{"compound": "La₂Al₂B₉", "space_group": "I4/mmm, No. 139", "method": "GGA-PBEsol", "incompressibility [GPa]": 141}